Simulation summary

PuClF$_2$ in Cmcm, No. 63 was studied in r2SCAN+U, where its magnetic moment per atom equals 1.25 μ_B/atom.

PrEuTiO4 in Pca21 was studied in r2SCAN+U (remark: 4f moments left out; the magnetic order is undecided), where its magnetic moment per atom equals 1.14 μ_B/atom.

Within DFT (r2SCAN), Sc$_{12}$Co$_6$Ga in Im$\bar{3}$, No. 204 is found to have a magnetic moment per atom of 0.05 μ_B/atom.

Within DFT (r2SCAN), K$_2$OsO$_3$ in P6$_3$/m, No. 176 is found to have a magnetic moment per atom of 0.00 μ_B/atom.

CuFeS$_4$ in P2/m, No. 10 was studied in DFT (r2SCAN), where its magnetic moment per atom equals 0.05 μ_B/atom.

Within DFT (r2SCAN), V$_8$W in I4/mmm, No. 139 is found to have a magnetic moment per atom of 0.00 μ_B/atom.

Within r2SCAN+U, Sr2NiO3 in Immm is found to have a magnetic moment per atom of 0.00 μ_B/atom.

Within DFT (r2SCAN), YZr$_2$Se in P4/nmm, No. 129 is found to have a magnetic moment per atom of 0.00 μ_B/atom.

Within DFT-PBEsol, BaPdZn in P4/nmm, No. 129 is found to have a magnetic moment per atom of 0.00 μ_B/atom.

Chevrel-phase SrMo$_6$S$_8$ was studied in DFT (r2SCAN), where its magnetic moment per atom equals 0.12 μ_B/atom.

Within DFT (r2SCAN), antiperovskite ZnCo$_3$N is found to have a magnetic moment per atom of 0.72 μ_B/atom.

Within DFT (r2SCAN), AlTiN in P$\bar{3}$m1, No. 164 (remark: the magnetic order is undecided) is found to have a magnetic moment per atom of 0.15 μ_B/atom.

Within DFT (r2SCAN), LaMn2PN in Cmcm is found to have a magnetic moment per atom of 0.00 μ_B/atom.

Hf$_4$Mn$_3$Cu in Pmmm, No. 47 was studied in DFT (r2SCAN), where its magnetic moment per atom equals 0.71 μ_B/atom.

BaPdAl$_2$O$_5$ in C2, No. 5 was studied in hybrid DFT (HSE06), where its magnetic moment per atom equals 0.00 μ_B/atom.

U3Co2Ge7 in Cmmm was studied in DFT (r2SCAN), where its magnetic moment per atom equals 0.00 μ_B/atom.